Computed values

| compound | space group | theory | result |
|---|---|---|---|
| trigonal Cl6GeSbTl | P312 | r²SCAN | volume of the conventional unit cell 288.4 Å³; number of formula units Z 1; volume per atom 32.05 Å³ |
| sphalerite SeZn | - | r2SCAN+rVV10 | unit cell volume 179.4 Å³; number of formula units Z 4 |
| half-Heusler BiMnPt | - | r2SCAN+rVV10 | cell volume 256.6 Å³; number of formula units Z 4 |
| monoclinic AgCu6InNi4Sn4 | C2/m | PET-OMat-S (machine-learned potential) | unit-cell volume 488.9 Å³; number of atoms in the cell 32; volume per atom 15.28 Å³ |
| hexagonal Al2C2Mg | P63mc | r²SCAN | cell volume V 121.7 Å³; number of atoms in the cell 10 |
| trigonal Br6GeMn2 | P-31m | rev-vdW-DF2 | volume of the conventional unit cell 246.7 Å³; number of formula units Z 1 |
| monoclinic AlN4Sc3 | C2/m | PET-MAD-S 1.6 (machine-learned potential) | volume of the unit cell 169.0 Å³; number of formula units Z 2 |
| rhombohedral Al2La2Se | R-3m | PBEsol | conventional cell volume (hexagonal axes, Z = 3) 387.0 Å³ |
| SnGe8C7 | P3m1 | r2SCAN+rVV10 | unit cell volume (16 atoms) 231.1 Å³; volume per atom 14.45 Å³ |
| trigonal Mo2Re2S3Te5 | P3m1 | r2SCAN+rVV10 | volume of the unit cell (12 atoms) 270.9 Å³ |
| CaB2O4 | Aea2 | r²SCAN | unit cell volume (Z = 4) 307.2 Å³ |
| Ga6N5As | Cm | PET-OMat-S (machine-learned potential) | unit cell volume 320.4 Å³; number of formula units Z 2; volume per atom 13.35 Å³ |
| hexagonal IrMo | P-6m2 | SevenNet-l3i5 (machine-learned potential) | cell volume (Z = 1) 30.15 Å³ |
| triclinic Li4Mn9O20 | P-1 | r2SCAN+U | cell volume 341.2 Å³; number of formula units Z 1; volume per atom 10.34 Å³ |
| monoclinic GeSiSn2 | Cm | PBEsol | unit cell volume 469.3 Å³; number of formula units Z 4; volume per atom 29.33 Å³ |
| Zn4Te3Se | P-43m | LDA | cell volume V (8 atoms) 205.1 Å³; volume per atom 25.64 Å³ |